First-principles data

compound & space group & functional & remark & result \\
\hline
calcium dioxide & Pna21 & DFT (r2SCAN) & The zero-point shift is larger than 1.5 eV, far beyond any that we have tested, so it's doubtful & rms deviation of oxygen atoms from their equilibrium positions along one axis at 0 K 6.0 pm; rms deviation of oxygen atoms from their equilibrium positions along one axis at 300 K 8.9 pm; rms deviation of calcium atoms from their equilibrium positions along one axis at 0 K 4.6 pm; rms deviation of calcium atoms from their equilibrium positions along one axis at 300 K 7.7 pm \\
CuBeGaSe3 & Cm & DFT (r2SCAN) & - & rms deviation of beryllium atoms from their equilibrium positions along one axis at 0 K 7.0 pm; rms deviation of beryllium atoms from their equilibrium positions along one axis at 300 K 10.2 pm; rms deviation of copper atoms from their equilibrium positions along one axis at 0 K 5.1 pm; rms deviation of copper atoms from their equilibrium positions along one axis at 300 K 11.8 pm; rms deviation of gallium atoms from their equilibrium positions along one axis at 0 K 4.3 pm; rms deviation of gallium atoms from their equilibrium positions along one axis at 300 K 9.3 pm \\